1. HfFe$_{4}$Sb (#216): r2SCAN volume-normalized absorption cross section of a small nanosphere in water (400–700 nm) 11 μm²/μm³, volume-normalized absorption cross section of a small nanosphere in water (700–1350 nm) 3.1 μm²/μm³
2. KNaNb$_{2}$S$_{6}$ (#8): PBEsol heat of formation -1.00 eV atom⁻¹
3. Ti$_{3}$SnO$_{8}$ (#3): HSE06 calculated E$_{gap}$ 4.01 eV
4. Ba$_{2}$MoO$_{5}$ (#33): r2SCAN mean atomic volume 15.5 Å³/atom
5. beta-LiAl (Fd-3m), (100) surface, ending in LiAl over LiAl: r2SCAN specific surface energy 1.01 J/m^2
6. Hf$_{5}$ZrN$_{3}$ (#12): r2SCAN DOS at the Fermi level 0.41 per eV per atom
7. CsAgHfBr$_{6}$ (#163): r²SCAN+rVV10 occupied Br 4p band centre relative to the VBM -2.21 eV
8. BaZr(AsO$_{4}$)$_{2}$ (#12): r2SCAN single-particle level of the hole polaron measured from the VBM 2.87 eV, E$_{ST}$ (hole) 1.265 eV
9. ScMgRh4Al2 (P4/mmm): r2SCAN DOS at the Fermi level 0.21 per eV per atom
10. CaMgGe (#62), negative charge carriers (e⁻): HSE06 with spin–orbit coupling peak relaxation-time-normalized power factor at 300 K 12 ×10¹⁰ W/(m K² s), peak relaxation-time-normalized power factor at 900 K 72 ×10¹⁰ W/(m K² s)
11. Ta$_{2}$Pd$_{3}$S$_{8}$ (#55): r2SCAN E$_{hull}$ 0.0 meV/atom, E$_{coh}$ per atom 4.82 eV atom⁻¹, D$_{calc}$ 5.74 g/cm3, energy of formation including the spin-orbit interaction -0.830 eV atom⁻¹
12. RbBa$_{3}$O$_{2}$ (#11), (001)-oriented surface: r2SCAN specific surface energy 0.11 J/m^2
13. Sr$_{2}$Pd$_{3}$Zn$_{6}$ (#189): r2SCAN elastic constant C$_{11}$ 96.3 GPa, elastic constant C$_{12}$ 51.3 GPa, elastic constant C$_{13}$ 47.2 GPa, elastic constant C$_{33}$ 79.9 GPa, elastic constant C$_{44}$ 20.4 GPa
14. CsNdTe2 (R-3m): r²SCAN+rVV10 elastic constant C$_{11}$ 51.8 GPa, elastic constant C$_{12}$ 14.6 GPa, elastic constant C$_{13}$ 19.9 GPa, elastic constant C$_{33}$ 52.8 GPa, elastic constant C$_{44}$ 20.7 GPa, elastic constant C$_{14}$ 9.4 GPa
15. AgMoO$_{2}$(PO$_{4}$) (#14): r2SCAN bulk modulus 72 GPa
16. Ag$_{3}$PS$_{4}$ (#31): r2SCAN bulk/shear modulus ratio 3.78, longitudinal elastic wave velocity (v$_{l}$) 3.53 km s⁻¹, transverse sound velocity 1.56 km s⁻¹, v$_{m}$ 1.76 km s⁻¹, Debye temperature (Θ$_{D}$) 189 K, minimum lattice thermal conductivity κ$_{min}$ 0.48 W/mK